First-principles data

Pd5Hf (Cmmm), on the lattice of Pd5Zn by GGA-PBEsol → electronic DOS in a window of about ±0.2 eV centered on the Fermi energy 0.457 states/eV per atom
Co3TaTi4 (#123), +1.6% strain along [110], no Poisson relaxation by r2SCAN+rVV10 → electronic DOS in a window of about ±0.2 eV centered on the Fermi energy 0.963 states/eV per atom, total energy per atom referenced to zero strain 2.825 meV per atom, σ_uniaxial (tensile > 0) 4.142 GPa
D022 Pd3Nb (#139), applied [110]–[001] shear of +5.4% by revTPSS → electronic DOS in a window of about ±0.2 eV centered on the Fermi energy 0.463 states/eV per atom, mean Fermi velocity ⟨vF⟩ 4.560 10⁵ m/s
(101)-oriented Zr4Mg5 surface (#139), 7.6 Å thick layer by WC → electronic DOS in a window of about ±0.2 eV centered on the Fermi energy 1.113 states/eV per atom
ordered Ta0.5Nb0.5Sb (#25) by r2SCAN-L → electronic DOS in a window of about ±0.2 eV centered on the Fermi energy 0.252 states/eV per atom
Zn2Ni3Ti (#123) by r²SCAN → electronic DOS in a window of about ±0.2 eV centered on the Fermi energy 0.620 states/eV per atom
(0001)-oriented RhNb4 surface (#166), 13.8 Å thick layer by HSE → electronic DOS in a window of about ±0.2 eV centered on the Fermi energy 0.606 states/eV per atom
(110)-oriented Mo5V4 surface (#12), 7.4 Å thick layer by HSE → electronic DOS in a window of about ±0.2 eV centered on the Fermi energy 0.681 states/eV per atom
PdPb3P4 (I-42m) by SG4 → electronic DOS in a window of about ±0.2 eV centered on the Fermi energy 0.246 states/eV per atom
Fe2YbGe2 (#139) by HSE → electronic DOS in a window of about ±0.2 eV centered on the Fermi energy 0.516 states/eV per atom, degree of spin polarisation around EF -14.62 %
W3V4 (#139) by GGA-PBEsol → electronic DOS in a window of about ±0.2 eV centered on the Fermi energy 1.006 states/eV per atom
CuNi5 (#187), (0001) plane strained biaxially by +0.75% by GGA-PBEsol → electronic DOS in a window of about ±0.2 eV centered on the Fermi energy 1.737 states/eV per atom, degree of spin polarisation around EF -78.46 %, max. atomic spin moment ms 0.644 μ_B, magneto-crystalline anisotropy energy per atom (positive values indicate an easy axis) -0.016 meV per atom, magneto-crystalline anisotropy energy (MAE) per volume (positive values favour an easy axis) -0.235 MJ/m³, atomic orbital magnetic moment (most magnetic element) 0.046 μ_B
NbS2 (niobium disulfide) (#187), under an applied pressure of 3 GPa by r2SCAN+D3(BJ) → electronic DOS in a window of about ±0.2 eV centered on the Fermi energy 0.843 states/eV per atom, mean Fermi velocity ⟨vF⟩ 2.596 10⁵ m/s
Al5Rh (#189) by r²SCAN → electronic DOS in a window of about ±0.2 eV centered on the Fermi energy 0.531 states/eV per atom, direction-averaged Drude plasma frequency 5.677 eV, Drude plasma frequency for light polarized in the basal plane 5.891 eV, mean ρ0 × λ over crystal directions 9.542 10⁻¹⁶ Ω m², basal-plane ρλ 8.612 10⁻¹⁶ Ω m², ρλ along the c-axis 12.17 10⁻¹⁶ Ω m²
HfSc2N (#71) by MN15-L → electronic DOS in a window of about ±0.2 eV centered on the Fermi energy 0.724 states/eV per atom, mean Fermi velocity ⟨vF⟩ 2.899 10⁵ m/s
Co3Ru5 (#229) by AM05 → electronic DOS in a window of about ±0.2 eV centered on the Fermi energy 1.863 states/eV per atom, degree of spin polarisation around EF -34.11 %, max. atomic spin moment ms 1.140 μ_B